First-principles data

[r²SCAN] LaAcCuS4 [P2_1/m, No. 11]: interband ε2 (0.5 eV) = 0.00, interband ε2 (0.75 eV) = 0.03, interband ε2 (1 eV) = 0.27, interband ε2 (1.25 eV) = 0.85, interband ε2 (1.5 eV) = 0.92, interband ε2 (2 eV) = 1.2
[r²SCAN] Sc4AgAu3 [R-3m, No. 166]: interband ε2 (3 eV) = 8.0, interband ε2 (5 eV) = 7.4
[r²SCAN] Ni2InAl [P6_3/mmc, No. 194]: interband ε2 (0.5 eV) = 26, interband ε2 (0.75 eV) = 19, interband ε2 (1 eV) = 9.7, interband ε2 (1.25 eV) = 9.9, interband ε2 (1.5 eV) = 12, interband ε2 (2 eV) = 10
[r²SCAN+rVV10] La4Te2S3 [Cmce]: interband ε2 (3 eV) = 5.0, interband ε2 (5 eV) = 8.9
[r²SCAN] Y2Zn3Sn [Pmm2, No. 25]: interband ε2 (0.5 eV) = 47, interband ε2 (0.75 eV) = 25, interband ε2 (1 eV) = 20, interband ε2 (1.25 eV) = 20, interband ε2 (1.5 eV) = 20, interband ε2 (2 eV) = 13
[r²SCAN+rVV10] Ba3Ga2Sb4 [C2/m, No. 12]: interband ε2 (3 eV) = 14, interband ε2 (5 eV) = 7.7
[r²SCAN] Sr2RhCu6Zn [C2/m, No. 12]: interband ε2 (0.5 eV) = 63, interband ε2 (0.75 eV) = 44, interband ε2 (1 eV) = 28, interband ε2 (1.25 eV) = 28, interband ε2 (1.5 eV) = 25, interband ε2 (2 eV) = 17
[r²SCAN] Nb3V8In [P3m1, No. 156]: interband ε2 (0.5 eV) = 116, interband ε2 (0.75 eV) = 70, interband ε2 (1 eV) = 54, interband ε2 (1.25 eV) = 43, interband ε2 (1.5 eV) = 35, interband ε2 (2 eV) = 28
[r²SCAN] Ca2TaPt3Ge4 [P-4m2, No. 115]: interband ε2 (0.5 eV) = 59, interband ε2 (0.75 eV) = 36, interband ε2 (1 eV) = 26, interband ε2 (1.25 eV) = 22, interband ε2 (1.5 eV) = 19, interband ε2 (2 eV) = 19
[r²SCAN] Li2AgPb [F-43m, No. 216]: interband ε2 (3 eV) = 15, interband ε2 (5 eV) = 5.2
[r²SCAN] FePt4 [R-3m, No. 166]: interband ε2 (3 eV) = 14, interband ε2 (5 eV) = 5.3
[r²SCAN] Ba4Bi3MgO12 [Im-3m, No. 229]: interband ε2 (0.5 eV) = 0.02, interband ε2 (0.75 eV) = 0.44, interband ε2 (1 eV) = 0.35, interband ε2 (1.25 eV) = 0.11, interband ε2 (1.5 eV) = 0.05, interband ε2 (2 eV) = 0.60